Ba3InCmS6 [No. 167] by r²SCAN+rVV10 → calculated Eg (with SOC) 2.71 eV
FeGeSi30 [P1] by hybrid DFT (HSE06) → calculated Eg (with SOC) 1.22 eV
AgAu5Bi [P4/mmm] by DFT (r2SCAN) → calculated Eg (with SOC) 0.00 eV
Mn2Pu3N6 [No. 139] by DFT (r2SCAN) → calculated Eg (with SOC) 0.00 eV
HgSn3SbP [No. 11] by hybrid DFT (HSE06) → calculated Eg (with SOC) 0.00 eV
Y0.75Lu1.25O3 [Ia-3], random alloy by hybrid DFT (HSE06) → calculated Eg (with SOC) 5.29 eV, calculated direct band gap 5.46 eV, calculated bowing constant of the band gap 0.16 eV, bowing parameter with spin-orbit coupling 0.41 eV
ZnTe5 [No. 65] by hybrid DFT (HSE06) → calculated Eg (with SOC) 0.00 eV
HfTi3Al3 [No. 176] by DFT (r2SCAN) → calculated Eg (with SOC) 0.00 eV
Sr0.375Ca0.625SnO3 [No. 62], disordered solid solution by hybrid DFT (HSE06) → calculated Eg (with SOC) 3.90 eV, calculated direct band gap 4.12 eV, calculated bowing constant of the band gap 0.17 eV
Y6GeSi2Te3 [No. 12] by hybrid DFT (HSE06) → calculated Eg (with SOC) 0.00 eV